At the r2SCAN meta-GGA level, orthorhombic CrBrI₂ (Amm2, No. 38) (remark: not the ground state) shows a largest spin moment on one atom of 3.143 μB.
According to r2SCAN meta-GGA, tetragonal Sc₂AuSn (I4/mmm, No. 139) has a permittivity at 633 nm (ε1) of 3.2 and a permittivity at 633 nm (ε2) of 9.3.
According to r2SCAN meta-GGA, tetragonal Ca₂Ag₄InGa₃ (P-4m2, No. 115) has a mean Bader basin volume (Ca) of 15.2 Å³, a mean Bader basin volume (Ag) of 24.4 Å³, a mean Bader basin volume (In) of 23.5 Å³ and a mean Bader basin volume (Ga) of 20.7 Å³.
At the r2SCAN+rVV10 level, cubic Rb₂Hg(CN)₄ (Fd-3m, No. 227) shows a field gradient's asymmetry (C) of 0.00, a field gradient Vzz (N) of -8.57 ×10²¹ V/m², a field gradient's asymmetry (N) of 0.00, a quadrupole coupling size (N) of 4.24 MHz and a highest NQR line (N) of 3.18 MHz.
According to r2SCAN0, triclinic Hg₃Sb₂Br₂ (P-1, No. 2) has a calculated band gap of 1.21 eV.
At the r2SCAN meta-GGA level, rhombohedral BaCaRu₂O₈ (R-3, No. 148) shows an energy above hull of 86 meV/atom, a cohesive energy of 5.02 eV/atom and a density of 4.55 g/cm³.
At the r2SCAN meta-GGA level, trigonal HfTaW₂ (P3m1, No. 156) shows a density of 16.44 g/cm³, a cohesive energy of 7.64 eV/atom and a states at Fermi level of 0.443 per eV per atom.
At the r2SCAN meta-GGA level, Li3CaGa2 (C2/m) shows a volume of 19.3 Å³/atom.
According to DFT (PBEsol), orthorhombic TiSiO₄ (Cmmm, No. 65) (pressurized to 20 GPa) has a lowest optical phonon at the zone centre (negative if imaginary) of 100.9 cm⁻¹, a mean lattice thermal conductivity at 300 K of 39.65 W/(m K) and a mean lattice thermal conductivity at 300 K with a single isotope of each element of 40.15 W/(m K).
According to r2SCAN meta-GGA, tetragonal Fe₅Si₂B (I4/mcm, No. 140) has an energy of the cheapest swap of two unlike atoms of 0.61 eV.
According to r2SCAN+U, TlCrP2O7 (P21/c) has an elastic constant (C46) of 0.4 GPa.
According to r2SCAN+U+rVV10, monoclinic RbZnMnCl₅ (C2/c, No. 15) has a volume of 26.3 Å³/atom.
According to r2SCAN meta-GGA, Ca2MgCu2 (C2/c) (remark: metallic, and in good metals electrons carry most of the heat) has a bulk over shear modulus of 2.21, a longitudinal sound speed of 4.47 km/s, a transverse sound speed of 2.38 km/s, a mean sound speed of 2.65 km/s, a Debye temperature of 278 K and a minimum lattice thermal conductivity of 0.63 W/(m K).
According to AM05, trigonal PdNi₂ (P-3m1, No. 164) has a density of states within about 0.4 eV of the Fermi level of 1.472 states/eV per atom, a spin polarisation near the Fermi level of -67.67 % and a largest spin moment on one atom of 0.802 μB.
At the r2SCAN meta-GGA level, orthorhombic Y₂Ag₂Si₃ (Cmcm, No. 63) shows a wavelength (dip in reflectance) of 400 nm and a reflectance (dip in reflectance) of 46 %.
At the r2SCAN meta-GGA level, tetragonal ZrTi₂Nb (P4/mmm, No. 123) shows a nearest neighbours (Ti–Nb) of 2.82 Å and a nearest neighbours (Zr–Ti) of 3.04 Å.